First-principles data

formula  symmetry  functional  remark  result
monoclinic Ba5Te3I4  C2/m, no. 12  DFT (r2SCAN)  -  unit-cell volume (Z = 2) 1265 Å³
tetragonal AgGa5Sn  P4/mmm, no. 123  DFT (r2SCAN)  -  unit-cell volume 139.7 Å³; number of formula units Z 1; volume per atom 19.96 Å³
cubic Sc2ZnSe4  Fd-3m, no. 227  PET-OMat-S (machine-learned potential)  -  unit-cell volume 1361 Å³; number of formula units Z 8; volume per atom 24.30 Å³
trigonal GaInAlN3  P3m1, no. 156  DFT (r2SCAN)  -  unit-cell volume 60.58 Å³; number of atoms in the cell 6
rhombohedral BaCa3Pb8  R32, no. 155  hybrid DFT (HSE06)  -  unit-cell volume (hexagonal axes, 36 atoms) 1340 Å³; volume per atom 37.22 Å³
bcc TeF6  -  HSE06+D3  doubtful: two programs disagree under rev-vdW-DF2  unit-cell volume 255.7 Å³; number of formula units Z 2; volume per atom 18.27 Å³
Mg3TiRh4  R-3m  PET-MAD-S 1.6 (machine-learned potential)  -  unit-cell volume (hexagonal axes) 348.6 Å³; number of formula units Z 3
orthorhombic Hg2GeO4  Pnma, no. 62  DFT (r2SCAN)  -  unit-cell volume 474.9 Å³; number of formula units Z 4
orthorhombic ScZr3Fe  Pnma, no. 62  DFT (r2SCAN)  -  unit-cell volume (Z = 4) 427.2 Å³; volume per atom 21.36 Å³
rock-salt ScSb  Fm-3m, no. 225  DFT (PBEsol)  -  unit-cell volume (Z = 4) 196.0 Å³; volume per atom 24.50 Å³
trigonal MgCdHg2S4  P3m1, no. 156  DFT (PBEsol)  -  unit-cell volume (16 atoms) 393.6 Å³; volume per atom 24.60 Å³
Hf4ZnC2P  P-6m2  DFT (PBEsol)  -  unit-cell volume 123.2 Å³; number of formula units Z 1
orthorhombic Sn3SiO8  Immm, no. 71  rigid-ion Morse (force field)  -  unit-cell volume 265.4 Å³; number of formula units Z 2; volume per atom 11.06 Å³
Lu2CTe  R-3m  DFT (r2SCAN)  -  unit-cell volume (hexagonal axes) 247.0 Å³; number of formula units Z 3
orthorhombic Ca3PbH2  Cmcm, no. 63  DFT (r2SCAN)  -  unit-cell volume 535.9 Å³; number of atoms in the cell 24
tetragonal CaIrPtGe2  P4/nmm, no. 129  HSE12s  -  unit-cell volume 181.6 Å³; number of atoms in the cell 10
monoclinic Cu5Sn2Te7  C2, no. 5  r2SCAN+rVV10  -  unit-cell volume (28 atoms) 772.0 Å³; volume per atom 27.57 Å³
orthorhombic HfZr3Ti4Al6  Imm2, no. 44  DFT (r2SCAN)  -  unit-cell volume 499.7 Å³; number of formula units Z 2
tetragonal BaAu3Ga  I4mm, no. 107  MACE-MPA-0 (machine-learned potential)  -  unit-cell volume 244.3 Å³; number of atoms in the cell 10; volume per atom 24.43 Å³
orthorhombic Mg3AlSc2Cd2  Immm, no. 71  DFT (PBEsol)  -  unit-cell volume (16 atoms) 326.2 Å³; volume per atom 20.39 Å³
AlB2-type ScB2  -  PET-OMat-S (machine-learned potential)  -  unit-cell volume (3 atoms) 30.18 Å³
tetragonal Sc6Ga2CO  P4/mmm, no. 123  DFT (r2SCAN)  -  unit-cell volume (10 atoms) 170.7 Å³; volume per atom 17.07 Å³
orthorhombic TbOF  Cmme, no. 67  DFT (PBEsol)  -  unit-cell volume 141.0 Å³; number of atoms in the cell 12
tetragonal GaAlTe2  I4/mcm, no. 140  MACE-MPA-0 (machine-learned potential)  -  unit-cell volume 464.0 Å³; number of formula units Z 4